First-principles data

Ga2Zn6Au (Immm) by r2SCAN meta-GGA => Im ε_inter at ħω = 0.5 eV 116, Im ε_inter at ħω = 0.75 eV 57, Im ε_inter at ħω = 1 eV 43, Im ε_inter at ħω = 1.25 eV 28, Im ε_inter at ħω = 1.5 eV 20, Im ε_inter at ħω = 2 eV 14
NbAgGa2 (P4/mmm) by r2SCAN meta-GGA => Im ε_inter at ħω = 3 eV 15, Im ε_inter at ħω = 5 eV 13
InZn4Rh5 (P4/mmm) by r2SCAN meta-GGA => Im ε_inter at ħω = 3 eV 9.9, Im ε_inter at ħω = 5 eV 4.7
Al5Ag3La2 (Ibam) by r2SCAN meta-GGA => Im ε_inter at ħω = 3 eV 12, Im ε_inter at ħω = 5 eV 7.3
Pt5Ge2 (C2/c) by r2SCAN meta-GGA => Im ε_inter at ħω = 3 eV 15, Im ε_inter at ħω = 5 eV 8.9
YbBeH4 (C2/c) by r2SCAN meta-GGA => Im ε_inter at ħω = 3 eV 2.0, Im ε_inter at ħω = 5 eV 2.7
In4Au5Pd2 (P2/m) by r2SCAN meta-GGA => Im ε_inter at ħω = 3 eV 7.2, Im ε_inter at ħω = 5 eV 5.4
InPt4Sc2Ge (Amm2) by r2SCAN meta-GGA => Im ε_inter at ħω = 3 eV 13, Im ε_inter at ħω = 5 eV 11
Ni4Mg8La (I4/mmm) by r2SCAN meta-GGA => Im ε_inter at ħω = 0.5 eV 139, Im ε_inter at ħω = 0.75 eV 66, Im ε_inter at ħω = 1 eV 34, Im ε_inter at ħω = 1.25 eV 23, Im ε_inter at ħω = 1.5 eV 18, Im ε_inter at ħω = 2 eV 17
ordered SnSe0.5S0.5 (R-3m) by r2SCAN+rVV10 => Im ε_inter at ħω = 0.5 eV 20, Im ε_inter at ħω = 0.75 eV 16, Im ε_inter at ħω = 1 eV 17, Im ε_inter at ħω = 1.25 eV 21, Im ε_inter at ħω = 1.5 eV 24, Im ε_inter at ħω = 2 eV 35
Ru4IrGa5 (P4/mmm) by r2SCAN meta-GGA => Im ε_inter at ħω = 3 eV 12, Im ε_inter at ħω = 5 eV 6.1
Al2CuYb (R-3m) by r2SCAN meta-GGA => Im ε_inter at ħω = 0.5 eV 90, Im ε_inter at ħω = 0.75 eV 72, Im ε_inter at ħω = 1 eV 43, Im ε_inter at ħω = 1.25 eV 33, Im ε_inter at ħω = 1.5 eV 28, Im ε_inter at ħω = 2 eV 16